Cu2MgSiS4 in Pmn21 / r²SCAN / volume of the conventional unit cell 298.2 Å³ / number of formula units Z 2
Na2SeO in P4/mmm / PBE / conventional cell volume (4 atoms) 66.24 Å³ / volume per atom 16.56 Å³
Co2V3O5(OH)3 in R3 / r²SCAN / unit-cell volume (hexagonal axes) 445.0 Å³ / number of formula units Z 3
ScTiNi2H6 in Amm2 / r²SCAN / cell volume (Z = 2) 145.0 Å³
NbO2I in P21/m / HSE06+D3 / unit cell volume 148.3 Å³ / number of atoms in the cell 8
SrCaPb4Sn2Te8 in I4/mmm / HSE06 / unit cell volume 1094 Å³ / number of formula units Z 2 / volume per atom 34.20 Å³
wurtzite GaP in P63mc / LDA / unit cell volume (Z = 2) 78.82 Å³
Ga2Al2PN3 in R3m / LDA / cell volume (hexagonal axes) 301.2 Å³ / number of atoms in the cell 24